DFT results

Q: What does DFT-r2SCAN give for In8PdNa2 in P4/mmm, No. 123?
A: The ΔEf is -0.25 eV/atom.

Q: What does DFT-r2SCAN give for MoZnN2 in P6_3mc, No. 186?
A: The ΔEf is -0.43 eV/atom.

Task: estimate the DFT-r2SCAN result for Ru5Rh7 in Cmmm.
Answer: ΔEf 0.03 eV/atom

Task: estimate the DFT-r2SCAN result for Ir7Sc4Si6 in Im-3m, No. 229.
Answer: ΔEf -1.13 eV/atom

Task: estimate the PET-OMat-S (machine-learned potential) result for ZrNaS2 in R-3m, No. 166.
Answer: ΔEf -1.52 eV/atom

Q: What does DFT-r2SCAN give for Sn7Ge4Pb in P3m1, No. 156?
A: The ΔEf is 0.07 eV/atom.

Q: What does PET-OMAD-S (machine-learned potential) give for ScZrC4 in P6/mmm, No. 191 (remark: doubtful: it relaxed to a cell whose proportions differ from the given one's by over 8%)?
A: The ΔEf is 0.34 eV/atom.

Task: estimate the r²SCAN+U result for PuCoBaO5 in C2/c, No. 15.
Answer: ΔEf -2.48 eV/atom

Task: estimate the SCAN+rVV10 result for AgScMg4 in P4/mmm, No. 123.
Answer: ΔEf -0.12 eV/atom

Task: estimate the r²SCAN+SOC result for GaPbCsCl6 in P312, No. 149.
Answer: ΔEf -1.51 eV/atom

Q: What does DFT-PBEsol give for beryllium hexaaluminate (BeAl6O10) in P2_1/c, No. 14?
A: The ΔEf is -3.07 eV/atom.
As measured, BeAl6O10 (phase not stated) has a formation enthalpy of -5619.1 kJ/mol (298 K).

Q: What does OFR2 give for VScO3 in R3c, No. 161 (remark: doubtful: it includes the strain energy of another functional's geometry)?
A: The ΔEf is -3.03 eV/atom.

Q: What does DFT-r2SCAN give for Pb2Cd2S3Se in P4/mmm?
A: The ΔEf is -0.59 eV/atom.

Q: What does r²SCAN+rVV10 give for tantalum pentoxide (Ta2O5) in Cmmm, No. 65?
A: The ΔEf is -3.06 eV/atom.
In experiments on Ta2O5 (β, orthorhombic), the formation enthalpy is -2045.3 kJ/mol.

Task: estimate the SevenNet-0 (machine-learned potential) result for W2Ta3N5 in P-6m2, No. 187.
Answer: ΔEf -0.66 eV/atom

Task: estimate the r²SCAN+SOC result for Cu5In in P-6m2.
Answer: ΔEf 0.22 eV/atom

Q: What does DFT-PBEsol give for BiSrK in P6_3/mmc, No. 194?
A: The ΔEf is -0.72 eV/atom.

Q: What does revTPSS give for TiGe2O6 in C222, No. 21?
A: The ΔEf is -2.05 eV/atom.

Q: What does DFT-r2SCAN give for Mg2Sn2Se3Te in Cm?
A: The ΔEf is -0.79 eV/atom.

Task: estimate the DFT-r2SCAN result for GaNbO3 in P21/c.
Answer: ΔEf -2.35 eV/atom

Q: What does rev-vdW-DF2 give for HfZrSe2Te2 in P2/m, No. 10?
A: The ΔEf is -1.10 eV/atom.

Task: estimate the DFT-r2SCAN result for Pt8Hf7ScGe8 in F-43m, No. 216.
Answer: ΔEf -1.07 eV/atom

Q: What does DFT-r2SCAN give for Ga2Co2YB in P4/mmm, No. 123?
A: The ΔEf is -0.47 eV/atom.

Task: estimate the DFT-r2SCAN result for RuY3O7 in C222_1, No. 20.
Answer: ΔEf -3.05 eV/atom